Simulation summary

Calculations on LuHfTiRu3 (P3m1, trigonal) with r²SCAN yield a volume of the conventional unit cell of 98.64 Å³ and a number of formula units Z of 1.
Calculations on Pb2Zn(BO3)2 (R-3, rhombohedral) with vdW-DF3-opt2 yield a volume of the conventional unit cell (hexagonal axes) of 472.2 Å³ and a number of atoms in the cell of 33.
With PET-MAD-S 1.6 (machine-learned potential), we obtain for Ra3Sr3S2O4 (P-1, triclinic) a volume of the conventional unit cell (12 atoms) of 313.6 Å³ and a volume per atom of 26.13 Å³.
Calculations on Ba6Pt3Bi (P21/m, monoclinic) with r²SCAN+rVV10 yield a volume of the conventional unit cell (Z = 2) of 759.8 Å³.
Calculations on Nb4CN (P-3m1) with GGA-PBEsol yield a volume of the conventional unit cell of 81.78 Å³ and a number of formula units Z of 1.
Calculations on TiTaNb2 (P4mm, tetragonal) with GGA-PBEsol yield a volume of the conventional unit cell (Z = 1) of 68.99 Å³.
With GGA-PBEsol, we obtain for D03 Fe3Ga (remark: doubtful) a volume of the conventional unit cell (Z = 4) of 181.9 Å³ and a volume per atom of 11.37 Å³.
With GGA-PBE, we obtain for Zr3NbN4 (P-6m2, hexagonal) a volume of the conventional unit cell (8 atoms) of 93.84 Å³.
With r²SCAN, we obtain for defect chalcopyrite HgGa2Se4 a volume of the conventional unit cell (Z = 2) of 366.1 Å³ and a volume per atom of 26.15 Å³.
Calculations on CCl2F2 (Fdd2, orthorhombic) with r²SCAN+rVV10 yield a volume of the conventional unit cell (Z = 8) of 751.2 Å³.
With MACE-MPA-0 (machine-learned potential), we obtain for L11 NiCu (R-3m) a volume of the conventional unit cell (hexagonal axes) of 68.20 Å³ and a number of atoms in the cell of 6.
With PET-OMat-S (machine-learned potential), we obtain for Ti2W2C3 (R-3m, rhombohedral) a volume of the conventional unit cell (hexagonal axes, 21 atoms) of 242.7 Å³.
Calculations on Ba3SbBO3 (P63/mmc, hexagonal) with r²SCAN+rVV10 yield a volume of the conventional unit cell of 390.7 Å³ and a number of atoms in the cell of 16.
Calculations on Zr3ZnS (Cmcm, orthorhombic) with r²SCAN yield a volume of the conventional unit cell of 394.0 Å³ and a number of atoms in the cell of 20.
With r²SCAN, we obtain for BeSiN2 (Cm, monoclinic) a volume of the conventional unit cell of 200.9 Å³ and a number of atoms in the cell of 24.
With SevenNet-0+D3(BJ) (machine-learned potential), we obtain for BaSrZrTiO6 (P42/m, tetragonal) a volume of the conventional unit cell (20 atoms) of 271.3 Å³ and a volume per atom of 13.57 Å³.